First-principles data

formula	symmetry	functional	result
ScRuSb	Pnma, orthorhombic	r²SCAN	density of states at the Fermi energy including spin-orbit interaction 0.20 per eV per atom
BaAuZnGe₂	I4̄m2, tetragonal	r²SCAN	density of states at the Fermi energy including spin-orbit interaction 0.29 per eV per atom
Nb5AlSn2	I4/mcm	r²SCAN	density of states at the Fermi energy including spin-orbit interaction 0.56 per eV per atom
Pd₂Bi	Cmc2₁, orthorhombic	r²SCAN	density of states at the Fermi energy including spin-orbit interaction 0.26 per eV per atom
SrPt₃Cu₂	P6/mmm, hexagonal	r²SCAN	density of states at the Fermi energy including spin-orbit interaction 0.50 per eV per atom
Mg₂Ag₄Sn	Immm, orthorhombic	r²SCAN	density of states at the Fermi energy including spin-orbit interaction 0.31 per eV per atom
CaIr4Sb12	Im-3	r²SCAN	density of states at the Fermi energy including spin-orbit interaction 0.24 per eV per atom
In₈Sn	I4/mmm, tetragonal	r²SCAN	density of states at the Fermi energy including spin-orbit interaction 0.37 per eV per atom
KTl₂NiBr₆	P2₁/c, monoclinic	r2SCAN+U+rVV10	density of states at the Fermi energy including spin-orbit interaction 0.54 per eV per atom
ZrTa₅	Cmmm, orthorhombic	r²SCAN	density of states at the Fermi energy including spin-orbit interaction 1.47 per eV per atom; cohesive energy with SOC 7.10 eV per atom
La₆AuIn₃	Pnnm, orthorhombic	r²SCAN	density of states at the Fermi energy including spin-orbit interaction 0.63 per eV per atom
TaZn2	Fd-3m	r²SCAN	density of states at the Fermi energy including spin-orbit interaction 0.40 per eV per atom; cohesive energy with SOC 3.64 eV per atom